Computed values

| Formula | Symmetry | Method | Cell volume V [Å³] | Number of atoms in the cell | Volume per atom [Å³] |
|---|---|---|---|---|---|
| YGeSi | Cmcm | GGA-PBEsol | 240.7 | 12 | 20.05 |